Simulation summary

crystal, symmetry, functional, result
Cu2ZnGa2S5, Cm, r²SCAN, cell volume 375.9 Å³; number of atoms in the cell 20
In8PAs6Sb, R3m, GFN1-xTB (tight binding), "cell volume (hexagonal axes, 48 atoms) 1374 Å³"
Pd5Ag3, Cmmm, HSE, cell volume 253.9 Å³; number of formula units Z 2
Ga5P4Bi, R3m, HSE, cell volume (hexagonal axes) 672.6 Å³; number of atoms in the cell 30